double perovskite WMgLaNaO$_{6}$ (C2/m) was studied in HSE06 hybrid DFT, where its cell volume equals 479.6 Å³, its number of atoms in the cell equals 40 and its volume per atom equals 11.99 Å³. Within r2SCAN meta-GGA, In$_{4}$P$_{3}$Bi (P$\bar{4}$3m) is found to have a unit cell volume of 228.8 Å³ and a number of formula units Z of 1. SnCsAs (P6$_{3}$mc) was studied in PET-MAD-S 1.6 (machine-learned potential), where its unit-cell volume equals 216.8 Å³ and its number of formula units Z equals 2. Within HSE06 hybrid DFT, In$_{2}$Sb (P6$_{3}$/mmc) is found to have a cell volume V (Z = 2) of 162.5 Å³. Within MEAM (force field), NiFe$_{2}$Cr$_{2}$ (Fmm2) is found to have a unit cell volume (Z = 4) of 233.9 Å³. Within r2SCAN+rVV10, AuTlS (Pnma) is found to have a volume of the unit cell of 284.8 Å³, a number of formula units Z of 4 and a volume per atom of 23.73 Å³. TiPuNa$_{2}$Se$_{4}$ (P2/m) was studied in r2SCAN meta-GGA, where its volume of the conventional unit cell equals 191.5 Å³, its number of atoms in the cell equals 8 and its volume per atom equals 23.94 Å³. V$_{2}$NbCl$_{6}$ (P$\bar{3}$1c) was studied in r2SCAN+U+rVV10, where its volume of the unit cell equals 390.1 Å³ and its number of formula units Z equals 2. Within r2SCAN+D3(BJ), AuRb$_{3}$I$_{2}$ (I4/mmm) is found to have a volume of the conventional unit cell of 559.9 Å³ and a number of formula units Z of 2. LiCr2WO6 (R3) was studied in r2SCAN meta-GGA, where its unit cell volume (hexagonal axes) equals 301.2 Å³ and its number of formula units Z equals 3. Within r2SCAN meta-GGA, Sn$_{3}$AgCa$_{4}$ (P4/mmm) is found to have a cell volume (Z = 1) of 218.8 Å³. rutile SnO2 (P42/mnm) was studied in r2SCANh, where its cell volume V equals 71.70 Å³ and its number of atoms in the cell equals 6. cubic TiBr$_{4}$ was studied in vdW-DF2, where its volume of the conventional unit cell (Z = 8) equals 1503 Å³. SnTi$_{2}$Sc (Cmcm) was studied in r2SCAN meta-GGA, where its volume of the conventional unit cell (Z = 4) equals 328.5 Å³. HgAgTeI (Pmma) was studied in DFT (PBEsol), where its unit-cell volume (16 atoms) equals 542.5 Å³ and its volume per atom equals 33.91 Å³. GaAl$_{3}$In$_{2}$N$_{6}$ (P1) was studied in SevenNet-0 (machine-learned potential), where its volume of the conventional unit cell (Z = 1) equals 148.2 Å³.